1. K2ReBr2Cl4 (I4/mmm): r²SCAN with spin-orbit coupling, self-consistent MAE per unit volume K in r2SCAN with self-consistent spin-orbit coupling -0.66 MJ/m³, MCA energy per magnetic atom calculated self-consistently with r²SCAN -1.002 meV
2. CeCo4Ga (P-6m2): r²SCAN with spin-orbit coupling, self-consistent MAE per unit volume K in r2SCAN with self-consistent spin-orbit coupling -1.14 MJ/m³, MCA energy per magnetic atom calculated self-consistently with r²SCAN -0.123 meV
3. RbLiOs2O6 (P6_3/mmc, hexagonal): r²SCAN with spin-orbit coupling, self-consistent MAE per unit volume K in r2SCAN with self-consistent spin-orbit coupling -11.72 MJ/m³, MCA energy per magnetic atom calculated self-consistently with r²SCAN -4.875 meV